Simulation summary

formula; symmetry; case; functional; remark; result; measured
rock-salt AgCl; -; -; r²SCAN; -; ΔHf -0.64 eV atom⁻¹; formation enthalpy = -127 kJ/mol, or -0.658 eV/atom (cubic, 293 K)
SrCaSb4; Pm; -; r²SCAN+rVV10; -; "Sb 5s orbital occupancy per atom 1.8; centre of gravity of the occupied Sb 5s states with respect to the Fermi energy -9.56 eV; Sb 5p orbital occupancy per atom 3.8; centre of gravity of the occupied Sb 5p states with respect to the Fermi energy -2.96 eV"; -
SnGa6Mg12; R-3; -; r²SCAN; -; ΔHf -0.08 eV atom⁻¹; -
Y2S3; Pnma; -; HSE; -; "computed Eg^dir 1.45 eV; computed Eg^SOC 1.44 eV"; Y2S3 (monoclinic, P21/m): band gap = 2.58 eV
B2 RhFe; -; -; r²SCAN; metallic, and in good metals electrons carry most of the heat; "κe at room temperature (Wiedemann–Franz, PBEsol) 220 W/m-K; ratio of bulk modulus to shear modulus 2.50; compressional wave velocity 5.80 km/s; speed of sound (transverse waves) 2.96 km/s; average sound speed v_avg 3.32 km/s; Debye characteristic temperature 416 K; minimum lattice contribution to the thermal conductivity 1.2 W/m-K"; -
Ca2Au3ZnAl4; P-4m2; -; r²SCAN; -; "imaginary part of the interband dielectric function at 3 eV 7.2; imaginary part of the interband dielectric function at 5 eV 5.4"; -
MnAu6Zn2; C2/m; -; r²SCAN; -; Fermi-level DOS including spin-orbit effects 0.27 per eV per atom; -
SrLiSb; Pnma; Sb-121 Mossbauer data; r²SCAN+rVV10; -; "Sb isomer shift relative to InSb 1.75 mm/s; e²qQ for Sb -1.84 mm/s; main component Vzz of the EFG tensor at Sb 4.20 ×10²¹ V/m²; EFG asymmetry parameter η at the Sb site 0.32"; -
Mo2SbS2; P21/m; -; r²SCAN; -; "modulus of rigidity (G) 53.5 GPa; Young's modulus 133 GPa; Poisson's ratio 0.24; mass per unit volume 6.53 g/cm³; bulk modulus (K) 83.3 GPa; elastic anisotropy index Aᵁ 0.41"; -
GaCoGe; F-43m; -; HSE; -; volume 14.4 A^3/atom; -
Mo2Ti3; I4/mmm; -; r²SCAN+rVV10; -; "mass per unit volume 6.94 g/cm³; energy above the lowest-energy combination of other phases 77 meV per atom; E_coh 5.37 eV atom⁻¹; electronic density of states at the Fermi level N(EF) 1.43 per eV per atom"; -
Ni9Mg2Nd; R-3m; -; r²SCAN; -; "main component Vzz of the EFG tensor at Mg 0.05 ×10²¹ V/m²; EFG asymmetry parameter η at the Mg site 0.00; size of the Mg NMR quadrupolar coupling CQ 0.238 MHz; frequency of the uppermost Mg NQR line 0.071 MHz"; -
Zr2PdAgF11; C2/m; (100) facet, terminated by F over F and 2 F, from the bulk band edges; HSE; -; surface electron affinity 5.28 eV; -
SnRh3Sc2; P-3m1; -; r²SCAN; -; "average partial charge on scandium by Bader partitioning 1.59 e; average partial charge on rhodium by Bader partitioning -1.16 e; average partial charge on tin by Bader partitioning 0.30 e"; -
MoxW1−xS2 (x = 0.25)/WSTe heterobilayer; -; -; r²SCAN+rVV10; -; "E_bind 18.3 meV/Å^2; vertical distance between the layers 3.68 Å; potential step due to the interface dipole 0.105 eV"; -
Mo2MnGaN; P4/mmm; -; r²SCAN; -; "modulus of rigidity (G) 97.9 GPa; Young's modulus 254 GPa; Poisson's ratio 0.30; mass per unit volume 8.41 g/cm³; bulk modulus (K) 207 GPa; elastic anisotropy index Aᵁ 0.70"; -
L12 In3Sc; -; -; r²SCAN; -; minimum over directions of the phonon-limited resistivity ρ at room temperature (r2SCAN, with SOC correction if any) 15.14 uOhm cm; -
C9H4N2O4Pb; P21/c; -; r²SCAN+rVV10 shifted to the HSE06 gap; -; "long-wavelength refractive index 1.97; high-frequency dielectric constant 3.89; index of refraction n for 589 nm light 2.04; static electronic birefringence 0.401; optical birefringence at 589 nm 0.472; Abbe value 19"; -
sulvanite-type NbCu3Se4; -; T = 600 K; r²SCAN; -; "percentage ratio of third-order to harmonic forces under classical thermal sampling 26; four-phonon scattering as a percentage of all scattering of heat-carrying phonons 19; percentage of κ_lat carried by phonon coherences 4"; -
Ag3Zr2; P4/nmm; -; DFT-LDA; -; average DOS within approximately ±0.2 eV of the Fermi level 0.643 states/eV per atom; -
4H-SiC; P63mc; Si-site B (BSi), 2b position, fractional coordinates 1/3, 2/3, 0.25; r²SCAN with HSE06 band edges; -; "trap level Et − Ev (0/-) 0.15 eV; trap depth Ec − Et (0/-) 2.99 eV"; SiC (4H, P63mc): defect level above the valence band = 0.29 eV (single crystal, for B, acceptor, matched to 4.3 um infrared absorption peak), defect level above the valence band = 285 meV (for B, acceptor)
Mg2SiTe4; I-42m; -; r²SCAN+D4; -; volume 34.1 A^3/atom; -
PtKO3; Pn-3; -; r²SCAN; -; "O2 release energy 0.06 eV per molecule; mass loss as O2 in the first decomposition step 2.3 %"; -
NiKRb2F6; I4/mmm; -; r²SCAN+U; -; mean Ni spin magnetic moment including the spin polarization it induces 1 μB; -
H4N2SO2; Fdd2; -; r²SCAN+rVV10; -; "convex hull distance ΔE_hull 144 meV per atom; E_coh 3.71 eV atom⁻¹; mass per unit volume 1.94 g/cm³"; density = 1.807 g/cm³
RuIr3O8; R-3; -; r²SCAN; -; "cell parameter a 6.890 Å; lattice constant c 8.429 Å"; -
InMgSc; P63/mmc; -; r²SCAN; -; "imaginary part of the interband dielectric function at 0.5 eV 27; imaginary part of the interband dielectric function at 0.75 eV 24; imaginary part of the interband dielectric function at 1 eV 29; imaginary part of the interband dielectric function at 1.25 eV 35; imaginary part of the interband dielectric function at 1.5 eV 31; imaginary part of the interband dielectric function at 2 eV 22"; -
SnNi2La2; Immm; -; HSE; -; ΔHf -0.59 eV atom⁻¹; -
IrPtCa2O6; C2/m; -; r²SCAN; -; bulk elastic modulus 175 GPa; -
Cs2Mo3O12Se; P63; T = 600 K; r²SCAN; -; "ω at 50% κph accumulation (100 nm grains) 68 cm⁻¹; ω at 90% κph accumulation (100 nm grains) 685 cm⁻¹"; -
cubic Ag2O; -; interstitial O (O_i), in equilibrium with the host's decomposition products; r²SCAN with HSE06 band edges; -; formation energy for EF in the middle of the band gap 1.08 eV; -
Y2FeIr3; R-3m; -; r²SCAN; -; "mean atoms-in-molecules (AIM) basin volume for Y 14.0 Å³; mean atoms-in-molecules (AIM) basin volume for Fe 12.2 Å³; mean atoms-in-molecules (AIM) basin volume for Ir 21.6 Å³"; -